Calculations on ScAgZn (space group P63/mmc) with r2SCAN meta-GGA yield a V/N of 18.1 A^3/atom.

Calculations on ordered Ga0.2Al0.8As (space group I-4m2) with optB86b-vdW yield a V/N of 23.3 A^3/atom.

With r2SCAN meta-GGA, we obtain for V3Mo2B6 (space group Cmmm) a V/N of 9.2 A^3/atom.

Calculations on MoSTe (space group Cm) (+1.5% [010] uniaxial strain) with HSE06+D3(BJ) yield a V/N of 20.2 A^3/atom.

Calculations on Hf4Ir3Pd (space group Pm) with r2SCAN meta-GGA yield a V/N of 18.1 A^3/atom.

With DFT (PBEsol), we obtain for NbCoAl (space group P-62m) a V/N of 14.0 A^3/atom.

With r2SCAN meta-GGA, we obtain for Dy3Fe6Ge5 (space group Immm) a V/N of 16.6 A^3/atom.

Calculations on CoPt3Al4 (space group R3) (under 6 GPa) with r2SCAN meta-GGA yield a V/N of 13.5 A^3/atom.